Formula & Symmetry & Method & Result \\
\hline
LuY3Ag2 & P4/mmm, no. 123 & PBEsol & conventional cell volume 151.0 Å³; number of atoms in the cell 6 \\
Rb2TiSeS2 & P-1, no. 2 & r²SCAN+rVV10 & unit cell volume 384.7 Å³; number of formula units Z 2 \\
PdSi9 & I-4m2, no. 119 & r2SCAN & volume of the unit cell 1560 Å³; number of atoms in the cell 80; volume per atom 19.50 Å³ \\
SrMgIn4P4 & R-3m, no. 166 & PBE & unit-cell volume (hexagonal axes) 755.4 Å³; number of atoms in the cell 30 \\
Hf3TiZn2 & P4/mmm, no. 123 & r2SCAN & unit-cell volume (6 atoms) 111.4 Å³ \\
RhGa12Al6 & P-1 & r2SCAN & cell volume 336.7 Å³; number of formula units Z 1 \\
Rb2TeS2 & Cmc21, no. 36 & r²SCAN+rVV10 & volume of the conventional unit cell 633.6 Å³; number of atoms in the cell 20 \\
LiMg4CoF12 & P21212 & r2SCAN & cell volume 389.5 Å³; number of formula units Z 2 \\
Sc2LiAgHf2Se8 & Imm2 & HSE06 & unit cell volume (28 atoms) 691.6 Å³ \\
Au4CuIn4 & I-42m, no. 121 & MACE-MPA-0 (machine-learned potential) & unit-cell volume 383.4 Å³; number of formula units Z 2 \\
GaAlNAs & P3m1, no. 156 & PET-OMAD-S (machine-learned potential) & conventional cell volume (Z = 1) 66.08 Å³ \\
Yb4Sb2O & I4/mmm, no. 139 & MACE-MPA-0 (machine-learned potential) & volume of the unit cell (14 atoms) 349.1 Å³ \\
Ti4WRu3 & P4/mmm & AM05 & unit cell volume 115.2 Å³; number of formula units Z 1 \\
CaLaSn4 & F-43m, no. 216 & r2SCAN & volume of the unit cell (Z = 4) 688.3 Å³ \\
Y2Ni2Cu15 & C2/m & r2SCAN & volume of the conventional unit cell 502.7 Å³; number of atoms in the cell 38 \\
NbZn5 & P4/mmm, no. 123 & r2SCAN & unit cell volume 175.7 Å³; number of formula units Z 2; volume per atom 14.64 Å³ \\